Computed values

According to r2SCAN+rVV10, a (112) slab of SiCO4 (space group I-4) has a surface energy of 1.34 J/m².
According to r²SCAN, a (100) slab of CoNiAs4 (space group P2/m) (half a layer of Ni termination above As) has a surface energy of 1.26 J/m².
According to r²SCAN, a (102) slab of Na2BeO2 (space group P21/c) has a surface energy of 0.73 J/m².
At the r²SCAN level, a (001) slab of MoGeSi (space group P4/nmm) shows a surface energy of 1.38 J/m².